DFT results

According to r2SCAN, Ga<sub>4</sub>AuRh<sub>3</sub>La<sub>2</sub> (P-4m2) has a density of states at the Fermi energy including spin-orbit interaction of 0.81 per eV per atom.
At the r2SCAN level, Pt<sub>2</sub>Ni<sub>3</sub>Co<sub>2</sub> (C2/m) shows a density of states at the Fermi energy including spin-orbit interaction of 0.80 per eV per atom and a SOC-corrected cohesive energy of 4.84 eV atom⁻¹.
At the r2SCAN level, Ni3AuGe6 (R-3m) shows a density of states at the Fermi energy including spin-orbit interaction of 0.32 per eV per atom.
According to r2SCAN, Mn<sub>2</sub>TiHf (Fm-3m) has a density of states at the Fermi energy including spin-orbit interaction of 1.32 per eV per atom and a SOC-corrected cohesive energy of 4.33 eV atom⁻¹.
At the r2SCAN level, Zn<sub>2</sub>Pt<sub>9</sub>Sb (P4/mmm) shows a density of states at the Fermi energy including spin-orbit interaction of 0.61 per eV per atom.
At the r2SCAN level, Au<sub>6</sub>Ba<sub>14</sub>N<sub>3</sub> (P3m1) shows a density of states at the Fermi energy including spin-orbit interaction of 0.56 per eV per atom.
According to r2SCAN, Ga<sub>4</sub>Au<sub>2</sub>Mg<sub>3</sub> (C2/m) has a density of states at the Fermi energy including spin-orbit interaction of 0.29 per eV per atom.
According to r2SCAN, Ti2WB6 (P6/mmm) has a density of states at the Fermi energy including spin-orbit interaction of 0.27 per eV per atom and a SOC-corrected cohesive energy of 6.81 eV atom⁻¹.
According to r2SCAN+rVV10, PbBa<sub>4</sub>TeBr<sub>2</sub> (P2/m) has a density of states at the Fermi energy including spin-orbit interaction of 0.28 per eV per atom.
According to r2SCAN+rVV10, Pu3IBr7 (Cm) has a density of states at the Fermi energy including spin-orbit interaction of 0.81 per eV per atom.
At the r2SCAN level, Pt<sub>2</sub>LaCaP<sub>2</sub> (P-3m1) shows a density of states at the Fermi energy including spin-orbit interaction of 0.20 per eV per atom and a SOC-corrected cohesive energy of 5.24 eV atom⁻¹.
At the r2SCAN+rVV10 level, Bi<sub>2</sub>Sb<sub>2</sub>Te<sub>3</sub> (R-3m) shows a density of states at the Fermi energy including spin-orbit interaction of 0.05 per eV per atom.